Calculated properties

CrAg8 [I4/mmm] was studied in DFT-PBEsol, where its density of states within about 0.2 eV of the Fermi energy equals 0.307 states/eV per atom, its spin polarization near the Fermi level equals -10.04 % and its largest local spin magnetic moment μ_spin equals 3.870 Bohr magnetons.
Within DFT-r2SCAN, Ti2TaCo3 [P4/mmm] is found to have an unscreened free-carrier plasma energy ħω_p of 3.85 eV, a minimum unscreened ħω_p over polarizations of 3.52 eV, a first (lowest) plasmon energy of 16.25 eV, a percentage of solar radiation absorbed by an opaque slab of 48 %, a visible transmittance T_vis at a film thickness of 10 nm of 22 % and a width of the photon-energy range with hyperbolic dispersion of 0.00 eV.
Lu3HgN [Pm-3m] was studied in DFT-r2SCAN, where its elastic shear modulus equals 86 GPa and its Young's modulus of elasticity equals 204 GPa.
anatase-type tin(IV) oxide was studied in DFT-HSE06, where its calculated direct band gap equals 3.939 eV and its energy per atom referenced to the Pnma structure equals -114.5 meV/atom. When SnO2 (P42/mnm) is measured, the band gap is 3.5 eV (approximate).